Simulation summary

- ordered Cd1.5Zn0.5SnO3 (space group C2): vdW-DF2 (remark: doubtful) directionally averaged hole effective mass (harmonic mean) 0.949 mₑ
- CsCl3 (space group R-3m): TASK (remark: doubtful) directionally averaged hole effective mass (harmonic mean) 2.244 mₑ
- Zr4IrRh3As4 (space group P-43m): PBEsol directionally averaged hole effective mass (harmonic mean) 0.347 mₑ, Hill shear modulus 64.06 GPa, Hill Young's modulus EH 170.2 GPa, elastic constant C11 233.7 GPa, elastic constant C12 131.7 GPa
- SrTlO6I (space group P312): PBEsol (remark: doubtful: two programs disagree under PBEsol) directionally averaged hole effective mass (harmonic mean) 5.296 mₑ